Simulation summary

PBE gives TbPd5In4 [C2/m] (remark: 4f moments left out) a net magnetic moment of 0.00 μB per formula unit.
r²SCAN+rVV10 predicts that Fe2OSe [P4/mmm] (remark: not the ground state) has a magnetic moment of 7.65 μB per formula unit.
r2SCAN predicts that Ca2MgP2 [Cmc21] has a total magnetic moment of 0.00 μB/formula unit.
r2SCAN gives NaMgPd2Sb2 [P-4m2] a net magnetic moment of 0.00 μB per formula unit.